Simulation summary

We ran r2SCAN+SOC on Ru3Si2B2 [Cmmm] and found that its unit cell volume is 152.0 Å³, its number of formula units Z is 2 and its volume per atom is 10.85 Å³.
We ran MACE-MPA-0+D3(BJ) (machine-learned potential) on Na2TlBiI4Br2 [P1] and found that its conventional cell volume (10 atoms) is 383.6 Å³ and its volume per atom is 38.36 Å³.
We ran PET-OMat-S (machine-learned potential) on cubic MgHfFe₄ [F4̄3m, no. 216] and found that its cell volume V (24 atoms) is 322.2 Å³.
When rhombohedral SrCaTi₂O₆ [R3m, no. 160] is calculated with PBEsol, the unit cell volume (hexagonal axes) is 350.3 Å³ and the number of atoms in the cell is 30.
When monoclinic Y₃Ga₂SiGe [Cm, no. 8] is calculated with LDA, the conventional cell volume is 289.1 Å³, the number of formula units Z is 2 and the volume per atom is 20.65 Å³.
When tetragonal Tl₂BeSnS₄ [I4̄, no. 82] is calculated with r2SCAN+rVV10, the unit cell volume is 389.6 Å³ and the number of atoms in the cell is 16.
When monoclinic TlBSe₃ [Cc, no. 9] is calculated with r2SCAN, the cell volume is 503.2 Å³, the number of formula units Z is 4 and the volume per atom is 25.16 Å³.
We ran r2SCANh on orthorhombic CaSiP₂ [Fdd2, no. 43] and found that its unit-cell volume (Z = 8) is 697.6 Å³ and its volume per atom is 21.80 Å³.
We ran HSE06 on tetragonal Al₃W₂V [P4/mmm, no. 123] (remark: doubtful: the cell isn't fully relaxed) and found that its volume of the unit cell is 88.28 Å³, its number of formula units Z is 1 and its volume per atom is 14.71 Å³.
We ran PBE on orthorhombic MnFeAs [Pnma, no. 62] and found that its cell volume V (12 atoms) is 156.0 Å³.
When hexagonal Pd₂Si is calculated with SevenNet-0 (machine-learned potential), the cell volume V is 131.5 Å³ and the number of formula units Z is 3.
We ran PET-OMAD-S+D3(BJ) (machine-learned potential) on orthorhombic Ga₂B₃P₅ [Imm2, no. 44] and found that its unit cell volume is 282.8 Å³ and its number of atoms in the cell is 20.
When trigonal K₂GeTeO₆ [P3̄1c, no. 163] is calculated with HSE06+D3, the unit cell volume (20 atoms) is 274.8 Å³ and the volume per atom is 13.74 Å³.
We ran PBE on cubic Cs₃TlCl₆ [Fm3̄m, no. 225] and found that its unit cell volume is 1625 Å³, its number of formula units Z is 4 and its volume per atom is 40.64 Å³.
When hexagonal YAg₂Sb [P6₃/mmc, no. 194] is calculated with PBEsol, the cell volume is 173.1 Å³, the number of atoms in the cell is 8 and the volume per atom is 21.64 Å³.
When orthorhombic ordered PbS₀.₅Te₀.₅ [Pmc2₁, no. 26] is calculated with SevenNet-l3i5 (machine-learned potential), the unit cell volume is 271.8 Å³, the number of atoms in the cell is 8 and the volume per atom is 33.97 Å³.
We ran r2SCAN+rVV10 on LiAlP2S6 [C2] and found that its volume of the conventional unit cell is 392.0 Å³ and its number of formula units Z is 2.
We ran r2SCAN on orthorhombic ZrFeGa [Imma, no. 74] and found that its volume of the unit cell (12 atoms) is 190.6 Å³.
When trigonal Eu₂H₂Se [P3̄m1, no. 164] is calculated with PBE, the cell volume V is 100.5 Å³ and the number of formula units Z is 1.
When trigonal CSiO₄ [P321, no. 150] is calculated with PBE, the conventional cell volume (12 atoms) is 139.3 Å³.
When Y4TaN5 [I4] is calculated with r2SCAN, the cell volume is 273.8 Å³ and the number of formula units Z is 2.
When cinnabar-type CdTe [P3₂21, no. 154] is calculated with LDA+U+SOC, the unit-cell volume (Z = 3) is 175.8 Å³ and the volume per atom is 29.30 Å³.
We ran MACE-MPA-0 (machine-learned potential) on rhombohedral ScInO [R3̄m, no. 166] and found that its cell volume V (hexagonal axes, 18 atoms) is 334.1 Å³.
We ran MACE-MPA-0 (machine-learned potential) on trigonal Cd₄SSeTe₂ [P3m1, no. 156] and found that its unit-cell volume is 259.4 Å³, its number of formula units Z is 1 and its volume per atom is 32.43 Å³.
When tetragonal NaPuW₂O₈ [I4̄, no. 82] is calculated with r2SCAN, the conventional cell volume (24 atoms) is 319.4 Å³.
When cubic Ag₂Se [I4₁32, no. 214] is calculated with r2SCAN, the cell volume is 1004 Å³, the number of formula units Z is 16 and the volume per atom is 20.92 Å³.
When rhombohedral MgCdTe₂ [R3m, no. 160] is calculated with PBEsol, the cell volume V (hexagonal axes) is 405.2 Å³ and the number of formula units Z is 3.
We ran LDA on orthorhombic Nb₄Co₂Ag [Cmmm, no. 65] and found that its unit-cell volume (Z = 2) is 208.2 Å³ and its volume per atom is 14.87 Å³.
When orthorhombic Ga₃AlAs₃Sb [Pmm2, no. 25] is calculated with GFN1-xTB (tight binding), the unit cell volume is 197.1 Å³, the number of formula units Z is 1 and the volume per atom is 24.63 Å³.
When orthorhombic UHfTe₃ [Cmcm, no. 63] is calculated with PBE, the unit cell volume (20 atoms) is 588.2 Å³.
We ran r2SCAN on monoclinic Co₁₆Ru₄₇Cu [Cm, no. 8] and found that its volume of the unit cell (Z = 2) is 1632 Å³ and its volume per atom is 12.75 Å³.
We ran r2SCAN+rVV10 on cubic HfSb [P2₁3, no. 198] and found that its conventional cell volume is 174.6 Å³ and its number of atoms in the cell is 8.